Calculated properties

Crystal & Space group & Functional & Result \\
\hline
La4CoSb2 & I4/mmm & r2SCAN+rVV10 & total magnetic moment 0.00 μB per formula unit \\
VW$_{2}$NbS$_{8}$ & #25 & optB88-vdW & magnetic moment 0.47 μB/formula unit \\
Ag$_{3}$FeO$_{4}$ & #12 & r2SCAN+U & total magnetic moment 0.00 μB per formula unit \\
Cs$_{8}$Ta$_{8}$Si$_{8}$TeS$_{39}$ & #1 & HSEsol & net moment per formula unit 0.00 μB \\